crystal & symmetry & case & functional & remark & result & lab value \\
\hline
Ce3Be2Si4 & C2/m & - & DFT-r2SCAN & - & distance between the nearest beryllium and silicon atoms 2.22 Å; distance between the nearest cerium and silicon atoms 3.10 Å & - \\
ZrNa$_{2}$Se$_{3}$ & C2/m & electrons & r2SCAN+SOC & - & S at carrier concentration 1e+18 cm⁻³ and T = 300 K -525 uV/K; S at carrier concentration 1e+19 cm⁻³ and T = 300 K -335 uV/K; S at carrier concentration 1e+20 cm⁻³ and T = 300 K -189 uV/K; S at carrier concentration 1e+21 cm⁻³ and T = 300 K -79 uV/K & - \\
Bi on amorphous SiO2 & - & - & r2SCAN with HSE06 band edges & a learned potential made the glass; doubtful & Schottky barrier height for holes 5.168 eV & - \\
In & I4/mmm & - & DFT (LDA) & - & bulk modulus B$_{0}$ 50 GPa & bulk modulus 39.6 GPa (isothermal) \\
pyroxene NaGe$_{2}$VO$_{6}$ & - & - & r2SCAN+U & - & Na-site V$_{zz}$ 0.93 ×10²¹ V/m²; EFG asymmetry parameter η at the Na site 0.24; Na quadrupolar coupling constant C$_{Q}$ (absolute value) 2.33 MHz; highest Na NQR frequency 1.18 MHz; Ge-site V$_{zz}$ -6.98 ×10²¹ V/m²; EFG asymmetry parameter η at the Ge site 0.26 & - \\
NbTi$_{5}$C$_{6}$ & C2/m & neutral $\mathrm{V_{Ti}}$ defect, lattice site 2a (0 0 0), μ_Ti at the Ti-rich limit & DFT-r2SCAN & - & ΔE$_{f}$ without atomic relaxation 8.87 eV; net moment change 0.0 Bohr magnetons & - \\
Sn$_{2}$PdIr & Pmc2$_{1}$ & - & DFT-r2SCAN & - & DOS at E$_{F}$ with SOC 0.26 per eV per atom & - \\
CaPt3P & P4mm & - & DFT-r2SCAN & metallic, and in good metals electrons carry most of the heat & electronic thermal conductivity LσT at 300 K (Wiedemann–Franz) 27 W/m-K; B/G ratio 2.63; speed of sound (longitudinal) 4.35 km/s; transverse elastic wave velocity v$_{t}$ 2.19 km/s; average elastic wave velocity v$_{m}$ 2.45 km/s; characteristic Debye temperature Θ 281 K; κ$_{L}$,min 0.72 W/m-K & - \\
SnNaCl$_{3}$ & R3c & - & DFT-PBEsol & - & Debye temperature from elastic constants 132.0 K & - \\
Al$_{2}$O$_{3}$ & Pbcn & $\mathrm{As_{O}}$ defect (site 1 of 2), 1 of 24 replaced & SCAN+rVV10 & - & total spin magnetic moment of the cell 1 Bohr magnetons; largest local spin magnetic moment μ$_{spin}$ 0.313 Bohr magnetons & - \\
β-Al2TiO5 & Cmcm & electrons & r2SCAN+SOC & - & (S²σ/τ)_max at T = 300 K 6.4 ×10¹⁰ W/(m K² s); (S²σ/τ)_max at T = 600 K 20 ×10¹⁰ W/(m K² s); (S²σ/τ)_max at T = 900 K 27 ×10¹⁰ W/(m K² s) & - \\
Sc$_{2}$P$_{3}$N$_{7}$ & P$\bar{4}$2$_{1}$m & electrons & r2SCAN+SOC & - & S at carrier concentration 1e+18 cm⁻³ and T = 600 K -615 uV/K; S at carrier concentration 1e+19 cm⁻³ and T = 600 K -418 uV/K; S at carrier concentration 1e+20 cm⁻³ and T = 600 K -226 uV/K; S at carrier concentration 1e+21 cm⁻³ and T = 600 K -75 uV/K & - \\
Cu$_{7}$Al & P2/m & - & DFT-PBEsol & - & formation energy from the elements -0.07 eV atom⁻¹ & - \\
BaCaMg2Ag4 & R-3m & - & DFT-r2SCAN & - & unscreened Drude ħω_p 5.08 eV; lowest unscreened intraband plasma energy over electric-field directions 3.06 eV; lowest plasmon energy ħω_pl 8.08 eV; −ε′/ε″ (633 nm) 1.6; total solar absorptance of an opaque surface 25 %; visible transmittance T$_{vis}$ at a film thickness of 10 nm 49 % & - \\
RhCaGe$_{2}$ & Cmcm & - & DFT-r2SCAN & - & volume-normalized absorption cross section of a small nanosphere in water (400–700 nm) 21 μm²/μm³; volume-normalized absorption cross section of a small nanosphere in water (700–1350 nm) 7.5 μm²/μm³ & - \\
W/diamond(001) Schottky junction & - & - & DFT-r2SCAN & - & specific interface energy γ$_{i}$ 4.43 J/m² & - \\
RuKCl$_{6}$ & R$\bar{3}$ & - & r2SCAN+rVV10 & - & average spin moment per Ru atom including induced moments 3 Bohr magnetons & - \\
Zn$_{5}$NiTi$_{2}$(100) surface & I4/mmm & t$_{film}$ = 5.7 Å & PBEsol+DMFT & - & largest paramagnetic-state d-shell local moment at long times 0.639 Bohr magnetons; maximum equal-time d-shell moment 1.865 Bohr magnetons; quasiparticle mass renormalisation 1.421 & - \\
Au$_{9}$MnTa$_{2}$ & P4/mmm & - & DFT-HSE06 & - & calculated electronic band gap 0.00 eV & - \\
amorphous Ti$_{0.6}$Pr$_{0.4}$O$_{1.8}$/GaN interface & - & - & r2SCAN with hybrid band edges & a learned potential made the glass; 4f levels left out & valence band lineup (GaN measured from Ti$_{0.6}$Pr$_{0.4}$O$_{1.8}$) 0.831 eV & - \\
Ti$_{3}$Li$_{2}$O$_{7}$ & P2$_{1}$/m & - & DFT-r2SCAN & - & electron DOS effective mass 5.2 m₀; N$_{c}$ at 300 K 3e+20 per cm³; energy separation to the next conduction band 0.01 eV; hole eff. mass 7.3 m₀; DOS effective mass m*$_{DOS}$ (holes) 11 m₀; effective valence band density of states (300 K) 9e+20 per cm³ & - \\
Sr2AuO4 & I4/mmm & on the lattice of Sr2CuO4 & DFT-PBEsol & - & frequency of the lowest Γ-point optical mode (negative values denote imaginary frequencies) 87.81 cm^-1 & - \\
UTh$_{3}$N$_{6}$ & R$\bar{3}$ & - & DFT-r2SCAN & - & shear modulus μ 61 GPa; Young's modulus 163 GPa & - \\
Hf(SeO4)2 & P-3m1 & - & r2SCAN+rVV10 & - & electron DOS effective mass 0.62 m₀; N$_{c}$ at 300 K 1.2e+19 per cm³; energy separation to the next conduction band 1.03 eV; hole eff. mass 5.7 m₀; DOS effective mass m*$_{DOS}$ (holes) 13 m₀; effective valence band density of states (300 K) 1.1e+21 per cm³ & - \\
RhRuScY & F$\bar{4}$3m & - & DFT-r2SCAN & - & electronic density of states at the Fermi level N(E$_{F}$) 0.46 per eV per atom & - \\
Sr$_{3}$O$_{2}$ & Pmmn & - & DFT-r2SCAN & - & magnetic moment 0.00 μB per atom & - \\
AlCrB$_{4}$ & Immm & - & DFT-r2SCAN & - & volume-normalized absorption cross section of a small nanosphere in water (400–700 nm) 11 μm²/μm³; volume-normalized absorption cross section of a small nanosphere in water (700–1350 nm) 6.3 μm²/μm³ & - \\
Ni$_{7}$Cr$_{3}$ & C2/m & - & DFT-r2SCAN & - & electronic density of states at the Fermi level N(E$_{F}$) 1.13 per eV per atom & - \\
Al$_{2}$Ca$_{3}$O$_{6}$ & I4/mmm & $\mathrm{V_{Al}}$ defect, at the defect's most favorable μ limit & r2SCAN with HSE06 band edges & - & energy of formation for net charge 0 with the electron chemical potential at the VBM 4.76 eV; energy of formation for net charge -2 with the electron chemical potential at the VBM 5.42 eV; energy of formation for net charge -3 with the electron chemical potential at the VBM 6.80 eV & - \\
Ni$_{2}$LuB$_{2}$C & I4/mmm & - & DFT-HSE06 & - & magnetic moment 0.06 μB per atom & - \\
amorphous Al$_{0.55}$Hf$_{0.26}$Ti$_{0.19}$O$_{x}$ & - & - & r2SCAN with HSE06's shift & a learned potential made the glass & calculated optical band gap (Tauc) 4.33 eV; n at 633 nm 1.960 & - \\
Rh$_{3}$Mg$_{4}$ & I4/mmm & - & DFT-r2SCAN & - & C$_{11}$ 172 GPa; C$_{12}$ 73.1 GPa; C$_{13}$ 68.9 GPa; C$_{33}$ 98.9 GPa; C$_{44}$ 67.0 GPa; C$_{66}$ 71.2 GPa & - \\